Simulation summary

Na3Sr2RuO6 (space group C2/m) was studied in r2SCAN, where its hole band mass in a direction inclined at 12° to [100] equals 3.2 mₑ and its hole effective mass mh* at 12° from the (001) normal equals 9.2 mₑ. Li2MgNiF6 (space group R3) was studied in r2SCAN+U, where its m* of holes parallel to the (001) plane equals 25 mₑ and its hole effective mass along [001] equals 15 mₑ. ordered Cs0.5Na0.5MgAs (space group P4mm) was studied in r2SCAN+rVV10, where its m* of holes parallel to the (001) plane equals 0.54 mₑ and its hole effective mass along [001] equals 4.9 mₑ. Within r2SCAN+U, cobalt pyrophosphate (space group P21/c) is found to have an effective mass of holes at 17° to the bc-plane normal of 14 mₑ, a mh* (17° from c) of 21 mₑ and a mh* (∥ b) of 38 mₑ.